Computed values

| crystal | space group | system | theory | remark | result | lab value |
|---|---|---|---|---|---|---|
| Cd4OF6 | P42/nmc | - | r2SCAN shifted to the HSE06 gap | - | n_o(589 nm) 1.69; refractive index n_c at 589 nm 1.68 | - |
| La₃SnC | Pm3̄m | - | r²SCAN | - | calculated band gap in the presence of spin-orbit coupling 0.00 eV | - |
| SrBi2O6 | P-31m | at 300 K | r²SCAN | - | frequency at which the normalised accumulated lattice thermal conductivity reaches 50% 54 1/cm; frequency at which the normalised accumulated lattice thermal conductivity reaches 90% 161 1/cm | - |
| Nd₂AuP₃ | Pnma | - | r²SCAN | - | second-order elastic constant C44 44.8 GPa; second-order elastic constant C55 51.7 GPa; second-order elastic constant C66 40.4 GPa | - |
| KMgN3O6 | R3 | - | r²SCAN | - | lowest optical phonon frequency at Γ (imaginary shown as negative) 85.47 1/cm; orientationally averaged electronic relative permittivity ε_r,∞ 2.624; isotropically averaged refractive index n(λ → ∞) 1.620; optical anisotropy Δn (n_e − n_o) -0.010 | - |
| MnGeO₃ (manganese metagermanate) | C2/c | - | r2SCAN+U | - | √⟨u_a²⟩ of O at 298 K 0.087 Å; b-axis RMS displacement of O at 298 K 0.088 Å; 298 K rms displacement ⟨u_c²⟩^(1/2) of oxygen atoms 0.083 Å | - |
| MgInAlTe₄ | I4̄ | Sn_In, in the growth that favours it most | r2SCAN+rVV10 with HSE06 band edges | - | energy of defect formation with the Fermi level at the gap centre 0.62 eV | - |
| CaSrNF | R3m | - | GGA-PBEsol | doubtful | m_h* (harmonic average over directions) 3.971 m0 | - |
| Co4ZrNbGe4 | Cmmm | - | HISS+SOC | - | mean density of states in a window of roughly ±0.4 eV centred on E_F 0.318 states/eV per atom; energy relative to the composition-weighted average of Co₂ZrGe₂ and Co₂NbGe₂ in their I4/mmm forms 2.383 meV/atom | - |
| CdI2-type cobalt diiodide | - | - | r²SCAN | - | heat of formation -0.26 eV/atom | formation enthalpy -88.7 kJ/mol, or -0.306 eV/atom (298 K) |
| Cs₃Cr₂Cl₉ | P6₃/mmc | at 300 K | r2SCAN+U+rVV10 | - | a-axis lattice thermal conductivity 0.76 W/m-K; lattice thermal conductivity along the b axis 0.76 W/m-K; lattice thermal conductivity along [001] 0.66 W/m-K | - |
| Ti₂Nb₄Ni₉ | P1̄ | - | r2SCAN+rVV10 | doubtful: it includes the strain energy of another functional's geometry | energy per atom referenced to the Cm atomic arrangement 0.513 meV/atom | - |
| TiTeSe₄ | P2/m | - | r2SCAN+rVV10 | - | B/G ratio 1.52; longitudinal sound velocity 3.42 km/s; shear-wave speed c_s 2.03 km/s; mean sound velocity v_m 2.24 km/s; characteristic Debye temperature Θ 228 K; κ_L,min 0.48 W/m-K | - |
| TeO₂ (tellurium(IV) oxide) | P1̄ | CB electrons | HSE06 with spin–orbit coupling | - | maximum power factor per unit relaxation time (PF/τ) for Seebeck magnitudes ≥ 100 μV/K at 300 K 13 ×10¹⁰ W/(m K² s) | - |
| CsCeCdSe₃ | Cmcm | - | r2SCAN+rVV10 | - | second-order elastic constant C11 58.9 GPa; second-order elastic constant C12 15.3 GPa; second-order elastic constant C13 12.6 GPa; second-order elastic constant C22 30.1 GPa; second-order elastic constant C23 9.8 GPa; second-order elastic constant C33 69.1 GPa | - |
| C₇H₃AgN₂O₂S | P2₁/c | - | r2SCAN+rVV10 | - | DOS effective mass m_d* of the conduction band 3.0 m0; effective conduction band density of states (300 K) 1.3e+20 cm⁻³; CB1–CB2 separation 0.00 eV; hole effective mass m_p* 2.7 m0; hole DOS effective mass 5.6 m0; N_V (300 K) 3.3e+20 cm⁻³ | - |
| AgGa₂S₄ | P4̄2m | - | r²SCAN | - | spectral width of the hyperbolic regime 0.51 eV; mean ε2 over 800–2500 nm (interband only, no Drude term) 2.5 | - |
| CaIrCl₆ | C2/m | - | HSE06 | - | calculated E_gap 1.48 eV | - |
| Rb₃Tl₂I₅ | C2/m | O_I, site 2c at 0 0 0.5, in the growth that favours it most | r2SCAN+rVV10 with HSE06 band edges | - | energy of defect formation with the Fermi level at the gap centre 1.08 eV | - |
| Pt₃Ni₂Ag | P4/mmm | - | LDA | - | mean density of states in a window of roughly ±0.2 eV centred on E_F 1.412 states/eV per atom; spin polarization around the Fermi energy -14.29 %; maximum atom-resolved spin moment 0.469 Bohr magnetons | - |
| CrMoO₃ | R3̄ | - | r2SCAN with spin–orbit coupling | - | orbital magnetic moment of chromium with spins along c -0.022 Bohr magnetons; orbital magnetic moment of molybdenum with spins along c -0.047 Bohr magnetons; orbital moment μ_L of Cr for spins parallel to the a axis -0.021 Bohr magnetons; orbital moment μ_L of Mo for spins parallel to the a axis -0.046 Bohr magnetons | - |
| AgCd₂AlS₄ | I4̄2m | - | r²SCAN | - | second-order elastic constant C11 81.6 GPa; second-order elastic constant C12 57.2 GPa; second-order elastic constant C13 57.2 GPa; second-order elastic constant C33 75.0 GPa; second-order elastic constant C44 26.4 GPa; second-order elastic constant C66 28.0 GPa | - |
| Ca₂Cu₃Zn₄ | Fmmm | - | r²SCAN | - | average Bader volume of Ca 13.3 Å³; average Bader volume of Cu 16.2 Å³; average Bader volume of Zn 19.1 Å³ | - |
| MgZr₃Pd₄ | I4/mmm | - | r²SCAN | - | plasma frequency 4.45 eV; RMS Fermi velocity 4.22 ×10⁵ m/s; figure of merit ρ_0λ 11.1 ×10⁻¹⁶ Ω m²; lowest Drude plasma frequency 3.95 eV; Drude plasma energy (maximum over directions) 4.69 eV; resistivity–mean free path product along the best axis 10.1 ×10⁻¹⁶ Ω m² | - |